Computed values

Calculations on a silver interstitial defect in orthorhombic Cd4Se3S (space group Pmn2_1) with a hydrogen-like model (on r2SCAN's band mass) (remark: a hydrogen-like estimate) yield a donor ionization energy of 0.02 eV and a depth of the deepest CTL from the closest band edge of 0.02 eV.